r2SCAN+rVV10 gives LiYbBi (Pnma) a unit-cell volume (12 atoms) of 296.5 Å³ and a volume per atom of 24.71 Å³.
PET-MAD-S 1.6 (machine-learned potential) predicts that SiHfO4 (Cmmm) has a unit-cell volume of 121.2 Å³ and a number of atoms in the cell of 12.
SG4 predicts that orthorhombic PtRuMoNb (Ama2) has a unit-cell volume of 244.3 Å³ and a number of formula units Z of 4.
r²SCAN predicts that GeCSi4 (P-1) has a unit-cell volume (12 atoms) of 201.5 Å³.
r²SCAN predicts that orthorhombic HfCa2OS3 (Immm) has a unit-cell volume of 293.8 Å³ and a number of atoms in the cell of 14.
PET-OMat-S (machine-learned potential) predicts that hexagonal PtZrSi (P6_3mc) has a unit-cell volume (Z = 2) of 103.8 Å³.
r²SCAN gives VRh (P2/m) a unit-cell volume of 80.65 Å³ and a number of atoms in the cell of 6.
PBEsol predicts that HfSiC2 (P-4m2) has a unit-cell volume of 52.09 Å³ and a number of formula units Z of 1.
PET-OMat-S (machine-learned potential) gives monoclinic Sn6S3SeTe2 (C2/m) a unit-cell volume (24 atoms) of 670.0 Å³.
r2SCAN+rVV10 gives tetragonal NbTaK2O6 (P4/mmm) a unit-cell volume of 128.5 Å³ and a number of atoms in the cell of 10.
r2SCAN+rVV10 gives orthorhombic potassium tritelluride (Imma) a unit-cell volume of 773.8 Å³ and a number of atoms in the cell of 20.
PBE predicts that orthorhombic CoSiSb (Pbca) has a unit-cell volume (24 atoms) of 408.0 Å³.
LDA gives orthorhombic strontium chloride (Pnma) a unit-cell volume of 329.1 Å³ and a number of formula units Z of 4.
r²SCAN predicts that Na2Al2TeS3 (Fmm2) has a unit-cell volume of 741.8 Å³, a number of formula units Z of 4 and a volume per atom of 23.18 Å³.
r²SCAN gives orthorhombic Ga8Fe2Pr (Pbam) a unit-cell volume (Z = 4) of 726.0 Å³.
PBEsol predicts that GaAl4N5 (I4/m) has a unit-cell volume of 170.3 Å³ and a number of formula units Z of 2.